DFT results

Within r2SCAN+rVV10, monoclinic C3H6NNaO4 (P21/c, monoclinic) is found to have a hydrogen 1s occupation number per atom of 0.5 and an occupied H 1s band center relative to the valence band maximum of -5.30 eV.
Sr3IrZn (Pmmn) was studied in r2SCAN, where its iridium 5d occupation number per atom equals 8.9, its Ir 5d-band center vs. E_F (occupied states) equals -1.93 eV, its zinc 3d occupation number per atom equals 10 and its Zn 3d-band center vs. E_F (occupied states) equals -7.38 eV.
Within r2SCAN+rVV10, SnAsI5 (P-1) is found to have a tin 5s occupation number per atom of 1.9, an occupied Sn 5s band center relative to the valence band maximum of -5.35 eV, a tin 5p occupation number per atom of 1.7, an arsenic 4s occupation number per atom of 1.9, an occupied As 4s band center relative to the valence band maximum of -11.09 eV and an arsenic 4p occupation number per atom of 2.8.
Within r2SCAN+rVV10, triclinic C10H7Br3N2O (P-1, triclinic) is found to have a nitrogen 2p occupation number per atom of 2.9, an occupied N 2p band center relative to the valence band maximum of -4.94 eV, a bromine 4p occupation number per atom of 5.0 and an occupied Br 4p band center relative to the valence band maximum of -1.90 eV.
Within r2SCAN, rhombohedral K7SrBi2B15O30 (R32, rhombohedral) is found to have a boron 2p occupation number per atom of 1.1, an occupied B 2p band center relative to the valence band maximum of -5.73 eV, an oxygen 2p occupation number per atom of 5.0 and an occupied O 2p band center relative to the valence band maximum of -3.75 eV.
Within r2SCAN+rVV10, tetragonal Sr8P5Br (I-4, tetragonal) is found to have a phosphorus 3p occupation number per atom of 5.0, an occupied P 3p band center relative to the valence band maximum of -1.02 eV, a bromine 4p occupation number per atom of 5.7 and an occupied Br 4p band center relative to the valence band maximum of -5.19 eV.
Within r2SCAN, triclinic LiGdP2S6 (P-1, triclinic) is found to have a gadolinium 5d occupation number per atom of 1.7, a gadolinium 4f occupation number per atom of 7.1, an occupied Gd 4f band center relative to the valence band maximum of -4.56 eV, a phosphorus 3p occupation number per atom of 2.9, a sulfur 3p occupation number per atom of 4.6 and an occupied S 3p band center relative to the valence band maximum of -2.34 eV.
Within r2SCAN+rVV10, rhombohedral Sr8CaP6 (R-3, rhombohedral) is found to have a phosphorus 3p occupation number per atom of 4.9 and an occupied P 3p band center relative to the valence band maximum of -1.42 eV.
Within r2SCAN+U+rVV10, triclinic C4H12Co2N2O8P2 (P-1, triclinic) is found to have a nitrogen 2p occupation number per atom of 3.4, an occupied N 2p band center relative to the valence band maximum of -7.35 eV, a hydrogen 1s occupation number per atom of 0.6, an occupied H 1s band center relative to the valence band maximum of -6.18 eV, a cobalt 3d occupation number per atom of 7.2 and an occupied Co 3d band center relative to the valence band maximum of -2.33 eV.
Within r2SCAN, orthorhombic Ta3Mo2Cr (Cmmm, orthorhombic) is found to have a tantalum 5d occupation number per atom of 3.9, a Ta 5d-band center vs. E_F (occupied states) of -2.18 eV, a molybdenum 4d occupation number per atom of 5.4, a Mo 4d-band center vs. E_F (occupied states) of -2.09 eV, a chromium 3d occupation number per atom of 5.1 and a Cr 3d-band center vs. E_F (occupied states) of -1.72 eV.
monoclinic SrLaCrSnO6 (Pc, monoclinic) was studied in r2SCAN+U, where its lanthanum 5d occupation number per atom equals 1.2, its occupied La 5d band center relative to the valence band maximum equals -3.31 eV, its lanthanum 4f occupation number per atom equals 0.2, its occupied La 4f band center relative to the valence band maximum equals -2.48 eV, its chromium 3d occupation number per atom equals 4.1 and its occupied Cr 3d band center relative to the valence band maximum equals -2.21 eV.
Within r2SCAN, monoclinic Na4Pu3MoN8 (Cm, monoclinic) is found to have a nitrogen 2p occupation number per atom of 3.9 and an occupied N 2p band center relative to the valence band maximum of -2.94 eV.
rhombohedral Sc4Ru3Sn (R-3m, rhombohedral) was studied in r2SCAN, where its scandium 3d occupation number per atom equals 1.8, its Sc 3d-band center vs. E_F (occupied states) equals -2.03 eV, its ruthenium 4d occupation number per atom equals 7.5, its Ru 4d-band center vs. E_F (occupied states) equals -2.01 eV, its tin 5s occupation number per atom equals 1.3 and its Sn 5s-band center vs. E_F (occupied states) equals -8.18 eV.
orthorhombic Sr2ScGaO5 (Ima2, orthorhombic) was studied in r2SCAN, where its scandium 3d occupation number per atom equals 1.2, its occupied Sc 3d band center relative to the valence band maximum equals -2.27 eV, its gallium 4s occupation number per atom equals 0.5, its occupied Ga 4s band center relative to the valence band maximum equals -5.74 eV, its gallium 4p occupation number per atom equals 0.8 and its occupied Ga 4p band center relative to the valence band maximum equals -3.36 eV.
hexagonal FrNiI3 (P63/mmc, hexagonal) was studied in r2SCAN+U+rVV10, where its nickel 3d occupation number per atom equals 8.5, its occupied Ni 3d band center relative to the valence band maximum equals -3.74 eV, its iodine 5p occupation number per atom equals 5.5 and its occupied I 5p band center relative to the valence band maximum equals -1.58 eV.
tetragonal LaZnAs2 (P4/nmm, tetragonal) was studied in r2SCAN, where its lanthanum 5d occupation number per atom equals 2.2, its lanthanum 4f occupation number per atom equals 0.2, its La 4f-band center vs. E_F (occupied states) equals -2.32 eV, its zinc 3d occupation number per atom equals 10, its Zn 3d-band center vs. E_F (occupied states) equals -8.91 eV and its arsenic 4s occupation number per atom equals 1.6.
tetragonal TiFe4P2 (P42/mnm, tetragonal) was studied in r2SCAN, where its titanium 3d occupation number per atom equals 3.0, its Ti 3d-band center vs. E_F (occupied states) equals -2.16 eV, its iron 3d occupation number per atom equals 6.8, its Fe 3d-band center vs. E_F (occupied states) equals -2.74 eV, its phosphorus 3p occupation number per atom equals 3.9 and its P 3p-band center vs. E_F (occupied states) equals -5.37 eV.
Within r2SCAN, trigonal Sc2Ir3Ga (P-3m1, trigonal) is found to have a scandium 3d occupation number per atom of 1.9, a Sc 3d-band center vs. E_F (occupied states) of -3.21 eV, an iridium 5d occupation number per atom of 8.1, an Ir 5d-band center vs. E_F (occupied states) of -3.22 eV, a gallium 4s occupation number per atom of 1.2 and a Ga 4s-band center vs. E_F (occupied states) of -7.81 eV.
tetragonal La5PtZn4 (P4/mmm, tetragonal) was studied in r2SCAN, where its zinc 3d occupation number per atom equals 9.9 and its Zn 3d-band center vs. E_F (occupied states) equals -7.18 eV.
Within r2SCAN, orthorhombic La3Ag5Al6 (Pmmn, orthorhombic) is found to have an aluminum 3p occupation number per atom of 2.3 and an Al 3p-band center vs. E_F (occupied states) of -2.57 eV.
orthorhombic MgTi5Pt6 (Immm, orthorhombic) was studied in r2SCAN, where its titanium 3d occupation number per atom equals 2.9, its Ti 3d-band center vs. E_F (occupied states) equals -2.29 eV, its platinum 5d occupation number per atom equals 8.9 and its Pt 5d-band center vs. E_F (occupied states) equals -4.19 eV.
La2OS2 (Cmc21) was studied in r2SCAN, where its sulfur 3p occupation number per atom equals 4.7 and its occupied S 3p band center relative to the valence band maximum equals -1.28 eV.
Within r2SCAN, NaAsP2O8 (C2/m) is found to have an oxygen 2p occupation number per atom of 4.9 and an occupied O 2p band center relative to the valence band maximum of -3.23 eV.
tetragonal Y2Cu3AgGe4 (P-4m2, tetragonal) was studied in r2SCAN, where its germanium 4s occupation number per atom equals 1.5, its Ge 4s-band center vs. E_F (occupied states) equals -8.94 eV, its germanium 4p occupation number per atom equals 3.2 and its Ge 4p-band center vs. E_F (occupied states) equals -3.41 eV.